Computed values

rhombohedral Tl$_{2}$Ga$_{2}$AlAs$_{5}$ (R3m), at the lattice parameters of Tl$_{2}$Ga$_{2}$AlSb$_{5}$; PET-OMAD-S (machine-learned potential); lowest zone-center optical phonon frequency (negative if imaginary): 25.79 cm-1
CdSe/CdSe0.6875Te0.3125 on Zn0.125Cd0.875Se(001); HSE06 + spin-orbit coupling; conduction band offset ΔE$_{c}$ (positive if lower in CdSe): 0.128 eV; valence band offset ΔE$_{v}$ (positive if lower in CdSe$_{0.6875}$Te$_{0.3125}$): -0.443 eV; calculated band gap of CdSe: 1.37 eV; calculated band gap of CdSe$_{0.6875}$Te$_{0.3125}$: 1.06 eV
Au(100) [Fm-3m] on top of AgInTe$_{2}$(001) [I-42d]; r²SCAN+rVV10 with HSE06 band edges (remark: this method failed a lab check: a barrier's change between two metals on one substrate); φ$_{Bn}$: 0.511 eV; φ$_{Bp}$: 0.286 eV
tetragonal Ti$_{2}$NiPdCu$_{2}$Al$_{2}$ (P-4m2); DFT (r2SCAN); mean Bader atomic volume of titanium: 9.8 Å^3; mean Bader atomic volume of nickel: 18.0 Å^3; mean Bader atomic volume of palladium: 22.1 Å^3; mean Bader atomic volume of copper: 15.9 Å^3; mean Bader atomic volume of aluminum: 8.4 Å^3
orthorhombic Sc$_{2}$ZnAs (Amm2); DFT (r2SCAN) (remark: metallic, and in good metals electrons carry most of the heat); B/G ratio: 1.55; P-wave velocity V$_{P}$: 5.82 km/s; sound velocity v$_{T}$ (shear mode): 3.43 km/s; average acoustic velocity: 3.80 km/s; T$_{D}$: 424 K; minimum lattice thermal conductivity κ$_{min}$: 0.99 W/(m·K)
Na2Pb2MgO6 (C2/m); hybrid DFT (HSE06); calculated direct gap E$_{g}$^dir: 2.86 eV; calculated band gap with SOC: 2.71 eV; calculated SOC-corrected minimum direct gap: 2.86 eV
Ca4CrTiV2O12 (P-1); HSE06, on the structure from r²SCAN+U, of the electrons alone, at long wavelengths; real part of the refractive index: 2.385; birefringence δ: 0.036
RhZn13 (C2/m); DFT (r2SCAN); mean Bader atomic volume of rhodium: 17.1 Å^3; mean Bader atomic volume of zinc: 14.0 Å^3
rhombohedral HfS$_{2}$ (R-3m), Cl-for-S substitution (Cl$_{\mathrm{S}}$), defect formation energy minimized over growth conditions; r²SCAN+rVV10 with HSE06 band edges; formation energy (charge +1, Fermi level at VBM): -1.46 eV; formation energy (charge 0, Fermi level at VBM): 0.30 eV
orthorhombic BaSrFe$_{4}$O$_{8}$ (Imm2); r²SCAN+U; Sr NQCC (absolute value): 35.2 MHz; highest ν$_{NQR}$(Sr): 5.61 MHz; electric field gradient (EFG) V$_{zz}$ at iron nuclei: 2.39 ×10²¹ V/m²; EFG asymmetry parameter η at the Fe site: 0.97
trigonal Sr$_{3}$FeGe$_{2}$O$_{9}$ (P-3m1); DFT (r2SCAN); mean combined spin moment of each Fe atom and the polarization it induces: 3.98 Bohr magnetons
tetragonal Ba$_{2}$HfSe$_{2}$S$_{2}$ (I4/mmm), hole transport; HSE06 + spin-orbit coupling; Seebeck coefficient at 900 K and a carrier concentration of 1e+18 cm⁻³: 710 μV K⁻¹; Seebeck coefficient at 900 K and a carrier concentration of 1e+19 cm⁻³: 523 μV K⁻¹; Seebeck coefficient at 900 K and a carrier concentration of 1e+20 cm⁻³: 330 μV K⁻¹; Seebeck coefficient at 900 K and a carrier concentration of 1e+21 cm⁻³: 157 μV K⁻¹
Cd2FeHgTe4 (Pmm2), +2.25% uniaxial strain along [010]; hybrid DFT (HSE06); magnetic moment per atom: 0.0 Bohr magnetons per atom
hexagonal TiIrGe (P-6m2), [0001] axis strained uniaxially by +1.5%; rVV10; electronic DOS in a window of about ±0.2 eV centered on the Fermi energy: 0.732 states/eV per atom; ⟨v$_{F}$⟩: 3.846 10⁵ m/s
tetragonal RbKCdF$_{4}$ (I4mm); r²SCAN shifted to the HSE06 gap; refractive index for 589 nm light polarised normal to the c axis: 1.45; refractive index along the c axis at 589 nm: 1.46
rhombohedral MgLu$_{2}$GeO$_{6}$ (R3), at the lattice parameters of MgIn$_{2}$GeO$_{6}$; DFT-PBEsol; low-frequency dielectric constant: 13
CaIr2SiGe (P4/nmm), (100) surface, 6.2 Å film; hybrid DFT (HSE06); calculated band gap: 0.0 eV
hexagonal PaSi$_{2}$ (P6/mmm); DFT (r2SCAN); g(E$_{F}$): 0.93 per eV per atom
kesterite AgCuZnSnSe$_{4}$, vacancy on the Se sublattice (V$_{\mathrm{Se}}$), defect formation energy minimized over growth conditions; r²SCAN+rVV10 with HSE06 band edges (remark: further charges may be stable); formation energy (charge 0, Fermi level at VBM): 1.56 eV
cubic BiCu$_{7}$O$_{12}$ (Im-3); r²SCAN+U; magnetic moment per atom: 0.0 Bohr magnetons per atom
rhombohedral SbSiSe$_{3}$ (R-3), calculated at 300 K; r²SCAN+rVV10; median MFP of heat-carrying phonons: 27 nm; median group velocity v$_{g}$ of the heat carriers: 1.9 km/s; median τ of heat-carrying phonons: 15 ps
triclinic Ag$_{5}$Zn$_{2}$Ga$_{2}$ (P-1); DFT (r2SCAN); elastic stiffness constant C$_{24}$: 5.7 GPa; elastic stiffness constant C$_{25}$: 3.9 GPa; elastic stiffness constant C$_{26}$: -8.4 GPa; elastic stiffness constant C$_{34}$: 2.8 GPa; elastic stiffness constant C$_{35}$: 3.1 GPa; elastic stiffness constant C$_{36}$: -6.2 GPa
rhombohedral Co$_{3}$Sn$_{2}$ (R-3m); DFT (r2SCAN); average QTAIM charge of Co: -0.12 e; average QTAIM charge of Sn: 0.18 e
tetragonal HfTiO$_{4}$ (I4$_{1}$/amd); PET-OMAD-S (machine-learned potential); κ$_{l}$,avg (300 K): 2.323 W/(m·K); phonon thermal conductivity κ$_{ph}$ in the plane normal to c at 300 K: 2.020 W/(m·K); c-axis lattice thermal conductivity at 300 K: 2.928 W/(m·K); mean κ$_{lat}$ of the monoisotopic crystal at T = 300 K: 2.327 W/(m·K)
In2Ga3P2As3 (Imm2), +2% biaxial strain in the (001) plane; PET-MAD-S 1.6 (machine-learned potential); lowest zone-center optical phonon frequency (negative if imaginary): 52.38 cm-1
orthorhombic YRuIn$_{2}$ (Cmcm); DFT (r2SCAN); mean Bader atomic volume of yttrium: 16.6 Å^3; mean Bader atomic volume of ruthenium: 23.6 Å^3; mean Bader atomic volume of indium: 23.4 Å^3
β-MnB(1 0 0) surface, Mn-terminated, with B beneath; DFT (r2SCAN); specific surface energy: 3.2 J m-2
ZnCd5SeSTe4 (P3m1), 1 + 1 superlattice; DFT-PBEsol (remark: doubtful: the gap is so narrow that the bands may be inverted); effective mass of electrons: 0.05 m0
Mo2C (P-3m1); DFT (r2SCAN); average on-site harmonic force constant for molybdenum: 248 N/m; average on-site harmonic force constant for carbon: 251 N/m
Bi2Sb2S3Te3 (Pm), sheet, 2 layers; DFT (LDA); surface electron affinity (EA): 4.9 eV
monoclinic CdAs$_{2}$ (P2$_{1}$/c); r²SCAN+rVV10; elastic stiffness constant C$_{46}$: 4.0 GPa
tetragonal YMg$_{2}$Sn$_{2}$ (P4/mmm); DFT (r2SCAN); R at λ = 450 nm: 53 %; R at λ = 550 nm: 59 %; R at λ = 633 nm: 58 %; R at λ = 650 nm: 59 %